According to hybrid DFT (HSE06), RhPt2Cu4Ni (space group I4/mmm) has a conventional cell volume (16 atoms) of 206.2 Å³ and a volume per atom of 12.89 Å³.

According to r²SCAN+rVV10, orthorhombic TiO(CO3) (space group Imma) has a conventional cell volume (24 atoms) of 282.5 Å³.

According to DFT (r2SCAN), hexagonal ScHfN2 (space group P63/mmc) has a conventional cell volume of 91.60 Å³, a number of formula units Z of 2 and a volume per atom of 11.45 Å³.

At the DFT (r2SCAN) level, monoclinic B4N2PAs (space group Cm) shows a conventional cell volume of 148.3 Å³ and a number of atoms in the cell of 16.

According to DFT (r2SCAN), orthorhombic Zn2AlNS2 (space group Cmc21) has a conventional cell volume (24 atoms) of 386.8 Å³.

According to DFT (r2SCAN), monoclinic CuB3SeS3 (space group C2/m) has a conventional cell volume (32 atoms) of 480.0 Å³.

At the vdW-DF2 level, orthorhombic Li4GeS4 (space group Pnma) shows a conventional cell volume (36 atoms) of 708.1 Å³.

According to DFT (r2SCAN), monoclinic Ca2Al (space group C2/m) has a conventional cell volume (12 atoms) of 415.0 Å³ and a volume per atom of 34.58 Å³.

According to DFT-PBEsol, monoclinic CdHfO3 (space group Cm) has a conventional cell volume (Z = 4) of 245.5 Å³ and a volume per atom of 12.27 Å³.

At the PET-OMat-S (machine-learned potential) level, tetragonal MoRu (space group P4/mmm) shows a conventional cell volume (Z = 1) of 29.62 Å³ and a volume per atom of 14.81 Å³.

According to r²SCAN+D3(BJ), monoclinic ordered GaP0.5Sb0.5 (space group Cm) has a conventional cell volume of 381.6 Å³ and a number of atoms in the cell of 16.

At the r²SCAN+rVV10 level, tetragonal LaNi2Si2 (space group P4/nmm) shows a conventional cell volume of 159.3 Å³ and a number of atoms in the cell of 10.

According to hybrid DFT (HSE06), triclinic Bi16O16(SO3)7(SeO3) (space group P1) has a conventional cell volume (64 atoms) of 929.9 Å³.

According to r²SCAN+rVV10, hexagonal Ba2NiCuSb2 (space group P-6m2) has a conventional cell volume (Z = 1) of 169.1 Å³.

According to OFR2, tetragonal Ta3NbV2C6 (space group P4mm) has a conventional cell volume of 125.9 Å³, a number of formula units Z of 1 and a volume per atom of 10.50 Å³.

At the rigid-ion Morse (force field) level, Zn4SiGe3O12 (space group Cm) shows a conventional cell volume of 537.2 Å³ and a number of atoms in the cell of 40.

At the DFT (r2SCAN) level, tetragonal TiRhAg2 (space group I4/mmm) shows a conventional cell volume (Z = 2) of 125.1 Å³.

At the PET-OMat-S (machine-learned potential) level, tetragonal TiMnPt2 (space group I4/mmm) shows a conventional cell volume (Z = 2) of 118.2 Å³.

According to PET-MAD-S 1.6+D3(BJ) (machine-learned potential), monoclinic Cd2SbPS6 (space group Cm) has a conventional cell volume (Z = 2) of 462.3 Å³.

According to DFT (r2SCAN), orthorhombic Ge2SiO6 (space group Ibam) has a conventional cell volume (Z = 4) of 541.4 Å³ and a volume per atom of 15.04 Å³.

At the hybrid DFT (HSE06) level, hexagonal ZnTiO3 shows a conventional cell volume (hexagonal axes) of 309.3 Å³, a number of atoms in the cell of 30 and a volume per atom of 10.31 Å³.

At the DFT-PBE level, MoTaV2O8 (space group Cm) shows a conventional cell volume (24 atoms) of 306.3 Å³ and a volume per atom of 12.76 Å³.

At the r²SCAN+U level, orthorhombic CrVO4 (space group Pmn21) shows a conventional cell volume (24 atoms) of 238.6 Å³.

At the DFT-PBEsol level, tetragonal Eu2CoAg (space group P4/mmm) (remark: doubtful) shows a conventional cell volume (Z = 1) of 87.50 Å³.

At the DFT (r2SCAN) level, tetragonal Ir2RhPt (space group P4mm) shows a conventional cell volume of 57.43 Å³ and a number of atoms in the cell of 4.

At the DFT (r2SCAN) level, orthorhombic ZnGeO3 (space group Amm2) shows a conventional cell volume (Z = 2) of 142.6 Å³ and a volume per atom of 14.26 Å³.

According to DFT (LDA), tetragonal Ti2Ni2In (space group P4/mbm) has a conventional cell volume of 140.4 Å³ and a number of formula units Z of 2.

At the PET-OMAD-S (machine-learned potential) level, tetragonal MoGe (space group P4/nmm) shows a conventional cell volume of 59.62 Å³, a number of atoms in the cell of 4 and a volume per atom of 14.91 Å³.

At the PET-MAD-S 1.6 (machine-learned potential) level, monoclinic Cd2Hg2SSe3 (space group Pm) shows a conventional cell volume of 227.2 Å³ and a number of formula units Z of 1.

According to WC, orthorhombic HfNbN2 (space group Imma) has a conventional cell volume of 353.9 Å³ and a number of atoms in the cell of 32.

According to DFT (r2SCAN), rock-salt ScN (space group Fm-3m) has a conventional cell volume (Z = 4) of 91.00 Å³.

According to r²SCAN+SOC, tetragonal Na2TcFCl5 (space group I4mm) has a conventional cell volume (18 atoms) of 406.7 Å³.